formula  space group  case  theory  remark  result
monoclinic HfO2  P21/c  Ba on Hf's site next to S on O's site  PBE0  Ba_Hf–S_O(+4) may not be converged  E(4+/2+) - E_VBM 2.07 eV
wolframite-type GaTaO₄  P2/c, No. 13  V_Ta defect  HSE06  -  E(3+/2+) - E_VBM 1.08 eV; E_CBM - E(3+/2+) 4.11 eV; E(0/1-) - E_VBM 2.10 eV; E_CBM - E(0/1-) 3.08 eV; E(1-/5-) - E_VBM 2.63 eV; E_CBM - E(1-/5-) 2.55 eV
CaSc₂O₄  Fd3̄m, No. 227  Sc_Ca defect  DD-RSH-CAM  further charges may be stable  E(1+/0) - E_VBM 7.16 eV; E_CBM - E(1+/0) 0.23 eV
BaLa₂ZnS₅  I4/mcm, No. 140  La_Zn defect  HSE06  -  E(1+/0) - E_VBM 2.32 eV; E_CBM - E(1+/0) 0.02 eV
2H-WS2  P63/mmc  interstitial W  HSE06  -  E(3+/2+) - E_VBM 0.18 eV; E_CBM - E(3+/2+) 1.41 eV; E(2+/1+) - E_VBM 0.76 eV; E_CBM - E(2+/1+) 0.83 eV; E(1+/0) - E_VBM 1.14 eV; E_CBM - E(1+/0) 0.44 eV
GeO  Pca2₁, No. 29  Li_Ge defect  HSE06  -  E(0/1-) - E_VBM 0.14 eV; E_CBM - E(0/1-) 2.57 eV
Hf₃SnO₈  P2, No. 3  V_O defect, 2e Wyckoff site, (x, y, z) = (0.23, 0.92, 0.33)  DD-RSH-CAM  further charges may be stable  E(2+/0) - E_VBM 3.67 eV; E_CBM - E(2+/0) 3.13 eV
ordered Hf₀.₅Zr₀.₅O₂  Pc, No. 7  Sr_Hf-V_O associate, ordered alloy phase  PBE0  the host may rearrange around Sr_Hf–v_O(+2)  E(2+/0) - E_VBM 1.22 eV
Na₆MgS₄  P6₃mc, No. 186  Mgᵢ defect  r2SCAN with HSE06 band edges  further charges may be stable  E(2+/0) - E_VBM 3.32 eV; E_CBM - E(2+/0) 0.24 eV
4H-SiC  P6₃mc, No. 186  S_C-Hᵢ associate  HSE06  S_C–H_i(+3) is lower with its parts further apart  E(3+/1+) - E_VBM 0.54 eV; E_CBM - E(3+/1+) 2.60 eV
CaSi(BO₃)₂  R3̄, No. 148  V_O defect  DD-RSH-CAM  -  E(2+/0) - E_VBM 5.96 eV; E_CBM - E(2+/0) 4.30 eV; E(0/1-) - E_VBM 8.17 eV; E_CBM - E(0/1-) 2.09 eV; E(1-/2-) - E_VBM 9.03 eV; E_CBM - E(1-/2-) 1.23 eV
yavapaiite-type BaGe(PO₄)₂  -  V_Ba defect  r2SCAN with HSE06 band edges  -  E(1-/2-) - E_VBM 1.87 eV; E_CBM - E(1-/2-) 4.67 eV
Lu(SeO₃)F  P2₁/m, No. 11  F_O defect, 2e Wyckoff site, (x, y, z) = (0.08, 0.25, 0.47)  r2SCAN with HSE06 band edges  -  E(1+/0) - E_VBM 2.24 eV; E_CBM - E(1+/0) 3.17 eV; E(0/1-) - E_VBM 3.26 eV; E_CBM - E(0/1-) 2.15 eV
hexagonal Li3P  P63/mmc  O on P's site  r2SCAN with HSE06 band edges  -  E(1+/0) - E_VBM 1.27 eV; E_CBM - E(1+/0) 0.04 eV
WMoSe4  P-3m1  Se vacancy, site 2d at 1/3 2/3 0.44  r2SCAN+rVV10 with HSE06 band edges  -  E(0/1-) - E_VBM 0.89 eV; E_CBM - E(0/1-) 0.49 eV
quartz (SiO₂)  P3₂21, No. 154  V_O-V_O associate  r2SCAN  at or just beyond a band edge in HSE06  E(1-/2-) - E_VBM 7.06 eV